{"formula": "InGa3P2Sb2", "sg": "C2", "xc": "DFT (LDA)", "unit cell volume [Å³]": 394.6, "number of formula units Z": 2}
{"formula": "CaMnNiP2", "sg": "I-4m2", "xc": "DFT (LDA)", "volume of the conventional unit cell [Å³]": 136.5, "number of formula units Z": 2, "volume per atom [Å³]": 13.65}
{"formula": "Zr8Re", "sg": "R-3", "xc": "DFT (r2SCAN)", "unit cell volume (hexagonal axes, Z = 3) [Å³]": 598.9, "volume per atom [Å³]": 22.18}
{"formula": "ZIS (ZnIn2S4)", "sg": "I-42d", "xc": "r²SCAN+rVV10", "volume of the unit cell [Å³]": 629.7, "number of atoms in the cell": 28}
{"formula": "CdIr2Ga2", "sg": "P4/mbm", "xc": "DFT (PBEsol)", "unit-cell volume [Å³]": 152.9, "number of formula units Z": 2}
{"formula": "Sr3ZnO4", "sg": "I-42m", "xc": "DFT (PBEsol)", "volume of the conventional unit cell (Z = 2) [Å³]": 262.0}
{"formula": "ilmenite sodium antimonate", "xc": "DFT (PBE)", "unit cell volume (hexagonal axes, 30 atoms) [Å³]": 408.4, "volume per atom [Å³]": 13.61}
{"formula": "Y4N3Br", "sg": "R-3m", "xc": "r²SCAN+rVV10", "conventional cell volume (hexagonal axes, 24 atoms) [Å³]": 407.8}
{"formula": "Na2(H2O2)2(O2)", "sg": "C2/m", "xc": "hybrid DFT (HSE06)", "unit cell volume [Å³]": 299.8, "number of atoms in the cell": 24}
{"formula": "Cs2CrTe2", "sg": "Ibam", "xc": "DFT (r2SCAN)", "volume of the unit cell [Å³]": 885.2, "number of atoms in the cell": 20}
{"formula": "Hg2Zn3Se4Te", "sg": "R3m", "xc": "MACE-MPA-0 (machine-learned potential)", "unit cell volume (hexagonal axes) [Å³]": 831.9, "number of formula units Z": 3}
{"formula": "TiPtSe4", "sg": "P2/m", "xc": "vdW-DF2", "volume of the unit cell [Å³]": 149.0, "number of formula units Z": 1}
{"formula": "CrFeB4", "sg": "P6/mmm", "xc": "DFT (PBEsol)", "volume of the unit cell (Z = 2) [Å³]": 87.56}
{"formula": "Ca2TmSbO6", "sg": "P21/c", "xc": "hybrid DFT (HSE06)", "unit cell volume (Z = 2) [Å³]": 256.2}
{"formula": "Ni2AgSn", "sg": "Fm-3m", "xc": "DFT (PBEsol)", "volume of the conventional unit cell [Å³]": 225.4, "number of formula units Z": 4}
{"formula": "Sr2ZnMoO6", "sg": "I4/m", "xc": "r²SCAN+D3(BJ)", "conventional cell volume (Z = 2) [Å³]": 245.6}